First-principles data

Calculations on RhTiZr (Imma, orthorhombic) with r2SCAN yield a shear modulus of 71.0 GPa, a Young's modulus of 186 GPa, a Poisson ratio of 0.31, a density of 7.68 g/cm³, a hydrostatic bulk modulus of 161 GPa and a universal anisotropy index of 0.40.
Calculations on electron carriers in ordered Mg$_{0.2}$Cd$_{0.8}$Te (I$\bar{4}$m2, tetragonal) with HSE06+SOC yield a highest power factor over relaxation time (300 K) of 1.4 ×10¹⁰ W/(m K² s), a highest power factor over relaxation time (600 K) of 3.7 ×10¹⁰ W/(m K² s) and a highest power factor over relaxation time (900 K) of 6.5 ×10¹⁰ W/(m K² s).
With r²SCAN+U, we obtain for CoCuF$_7$ (Imma, orthorhombic) an energy above hull of 21 meV/atom and a density of 3.67 g/cm³.
With r²SCAN+SOC, we obtain for La$_2$N$_6$SrTa$_2$ (I4/mmm, tetragonal) (remark: The undoped crystal's own electrons and holes change the coefficient by 10 μV/K or more up to 10¹⁹ per cm³ at 600 K and up to 10²⁰ at 900 K, and the second set's often at heavier doping and lower temperature too. Those values, of which some even have their sign reversed, hang on the gap, and on giving electrons and holes the same relaxation time. r2SCAN usually makes a gap too narrow. HSE06 gives these bands a gap of 0.84 eV) a undoped Seebeck coefficient (a, 300 K) of -330 μV/K, a undoped Seebeck coefficient (a, 600 K) of -165 μV/K, a undoped Seebeck coefficient (a, 900 K) of -118 μV/K, a undoped Seebeck coefficient (c, 300 K) of -790 μV/K, a undoped Seebeck coefficient (c, 600 K) of -587 μV/K and a undoped Seebeck coefficient (c, 900 K) of -468 μV/K.